Calculations on Sn₂Au₃Ca₃ [#63] with r2SCAN yield an interband ε2 (3 eV) of 7.9 and an interband ε2 (5 eV) of 5.2. With r2SCAN, we obtain for AgMg₃Sc [#12] an interband ε2 (0.5 eV) of 104, an interband ε2 (0.75 eV) of 63, an interband ε2 (1 eV) of 35, an interband ε2 (1.25 eV) of 26, an interband ε2 (1.5 eV) of 21 and an interband ε2 (2 eV) of 16. With r2SCAN, we obtain for Pd₂SrAs₂ [#123] an interband ε2 (3 eV) of 6.5 and an interband ε2 (5 eV) of 6.1. Calculations on Pt₃RuSc₄ [#139] with r2SCAN yield an interband ε2 (3 eV) of 7.9 and an interband ε2 (5 eV) of 14. With r2SCAN, we obtain for SnCu [#62] an interband ε2 (3 eV) of 12 and an interband ε2 (5 eV) of 5.1. Calculations on AuRhZr₂ [#38] with r2SCAN yield an interband ε2 (3 eV) of 15 and an interband ε2 (5 eV) of 8.7. With r2SCAN, we obtain for Pt₂YCa [#31] an interband ε2 (0.5 eV) of 37, an interband ε2 (0.75 eV) of 25, an interband ε2 (1 eV) of 25, an interband ε2 (1.25 eV) of 21, an interband ε2 (1.5 eV) of 20 and an interband ε2 (2 eV) of 19. With r2SCAN, we obtain for Ga₂Ni₆Ho₃ [#229] an interband ε2 (3 eV) of 10 and an interband ε2 (5 eV) of 6.5. Calculations on GaY₃OS [#11] with r2SCAN yield an interband ε2 (0.5 eV) of 16, an interband ε2 (0.75 eV) of 13, an interband ε2 (1 eV) of 15, an interband ε2 (1.25 eV) of 14, an interband ε2 (1.5 eV) of 12 and an interband ε2 (2 eV) of 12. Calculations on Cu₂Zr₂Si₃ [#63] with r2SCAN yield an interband ε2 (3 eV) of 18 and an interband ε2 (5 eV) of 11. With r2SCAN, we obtain for InZr₂N [#63] an interband ε2 (3 eV) of 14 and an interband ε2 (5 eV) of 8.5. Calculations on InLi₂ [#63] with r2SCAN yield an interband ε2 (3 eV) of 16 and an interband ε2 (5 eV) of 3.3. Calculations on Ta₂CuSe₅ [#63] with r²SCAN+rVV10 yield an interband ε2 (0.5 eV) of 6.1, an interband ε2 (0.75 eV) of 4.6, an interband ε2 (1 eV) of 4.3, an interband ε2 (1.25 eV) of 5.7, an interband ε2 (1.5 eV) of 7.3 and an interband ε2 (2 eV) of 12. Calculations on Pu₂BrF₄ [#166] with r²SCAN+U yield an interband ε2 (0.5 eV) of 0.00, an interband ε2 (0.75 eV) of 0.03, an interband ε2 (1 eV) of 0.20, an interband ε2 (1.25 eV) of 0.12, an interband ε2 (1.5 eV) of 0.07 and an interband ε2 (2 eV) of 0.22. Calculations on RhMgSm₄ [#216] with r2SCAN yield an interband ε2 (0.5 eV) of 90, an interband ε2 (0.75 eV) of 60, an interband ε2 (1 eV) of 47, an interband ε2 (1.25 eV) of 28, an interband ε2 (1.5 eV) of 22 and an interband ε2 (2 eV) of 22. With r2SCAN, we obtain for Pd₈NbTa₂ [#12] an interband ε2 (3 eV) of 23 and an interband ε2 (5 eV) of 10. Calculations on CaAg2Au4Ge [R-3m] with r2SCAN yield an interband ε2 (3 eV) of 6.9 and an interband ε2 (5 eV) of 4.6. Calculations on Sc5SiSe4 [I4/m] with r2SCAN yield an interband ε2 (0.5 eV) of 19, an interband ε2 (0.75 eV) of 8.7, an interband ε2 (1 eV) of 5.2, an interband ε2 (1.25 eV) of 3.6, an interband ε2 (1.5 eV) of 3.6 and an interband ε2 (2 eV) of 5.8. Calculations on Y2Cu3In [Fmmm] with r2SCAN yield an interband ε2 (3 eV) of 6.3 and an interband ε2 (5 eV) of 6.6. With r²SCAN+rVV10, we obtain for Sb₈Se₃ [#166] an interband ε2 (3 eV) of 22 and an interband ε2 (5 eV) of 4.8. Calculations on In₃AgBa [#107] with r2SCAN yield an interband ε2 (0.5 eV) of 19, an interband ε2 (0.75 eV) of 21, an interband ε2 (1 eV) of 27, an interband ε2 (1.25 eV) of 30, an interband ε2 (1.5 eV) of 31 and an interband ε2 (2 eV) of 13. Calculations on Ga₄Ag₈Y [#139] with r2SCAN yield an interband ε2 (0.5 eV) of 97, an interband ε2 (0.75 eV) of 53, an interband ε2 (1 eV) of 46, an interband ε2 (1.25 eV) of 40, an interband ε2 (1.5 eV) of 30 and an interband ε2 (2 eV) of 19. Calculations on Zn₆Ti₂Sc [#191] with r2SCAN yield an interband ε2 (0.5 eV) of 35, an interband ε2 (0.75 eV) of 27, an interband ε2 (1 eV) of 31, an interband ε2 (1.25 eV) of 34, an interband ε2 (1.5 eV) of 23 and an interband ε2 (2 eV) of 17. Calculations on Zn₄AuLa [#63] with r2SCAN yield an interband ε2 (0.5 eV) of 130, an interband ε2 (0.75 eV) of 70, an interband ε2 (1 eV) of 46, an interband ε2 (1.25 eV) of 42, an interband ε2 (1.5 eV) of 26 and an interband ε2 (2 eV) of 13.